DFT results

According to DFT-LDA, triclinic MnScAlS2Se2 (P1) has a volume of the unit cell (Z = 1) of 163.9 Å³. At the DFT (PBEsol) level, CdHgZn2S4 (Pm) shows a unit cell volume of 175.8 Å³, a number of formula units Z of 1 and a volume per atom of 21.98 Å³. According to HSE06 hybrid DFT, hexagonal TaNb5N6 (P-62m) has a unit cell volume of 125.5 Å³, a number of atoms in the cell of 12 and a volume per atom of 10.46 Å³. At the r2SCAN meta-GGA level, Ca2Mg4PBi3 (P3m1) shows a unit cell volume (10 atoms) of 278.0 Å³ and a volume per atom of 27.80 Å³. According to rVV10, HfSnS2Te2 (P3m1) has a unit cell volume of 167.1 Å³, a number of formula units Z of 1 and a volume per atom of 27.84 Å³. At the PET-MAD-S 1.6 (machine-learned potential) level, tetragonal PtRh2 (I4/mmm) shows a cell volume of 85.67 Å³ and a number of atoms in the cell of 6. At the r2SCAN meta-GGA level, rhombohedral Sn2Ge3SeTe4 (R3m) shows a unit cell volume (hexagonal axes, 30 atoms) of 869.3 Å³. According to DFT (PBEsol), trigonal Fe5Si (P-3m1) has a unit cell volume (6 atoms) of 64.23 Å³ and a volume per atom of 10.70 Å³. According to BEEF-vdW, monoclinic Ba2Ga4TeSe7 (Pm) has a volume of the conventional unit cell of 441.2 Å³, a number of formula units Z of 1 and a volume per atom of 31.51 Å³. According to DFT (PBE), tetragonal vanadium dioxide (VO2) (I41/amd) has a cell volume (12 atoms) of 132.3 Å³. At the SevenNet-0 (machine-learned potential) level, orthorhombic Ca2GeSe4 (Ama2) shows a volume of the unit cell of 759.7 Å³ and a number of formula units Z of 4. At the MACE-MPA-0+D3(BJ) (machine-learned potential) level, tetragonal Cd2TeS (P-4m2) shows a cell volume of 119.1 Å³ and a number of atoms in the cell of 4. At the DFT (PBEsol) level, monoclinic In2Ga2PAs3 (Pm) shows a conventional cell volume (8 atoms) of 196.6 Å³. According to r2SCAN meta-GGA, hexagonal LaY3 (P-6m2) has a unit cell volume of 138.7 Å³ and a number of atoms in the cell of 4. At the r2SCAN+rVV10 level, trigonal BaSi(PO4)N (P3221) shows a unit cell volume (24 atoms) of 343.7 Å³ and a volume per atom of 14.32 Å³. At the r2SCAN+rVV10 level, Sr3La2Ge2S4 (R-3m) shows a conventional cell volume (hexagonal axes, 33 atoms) of 858.3 Å³.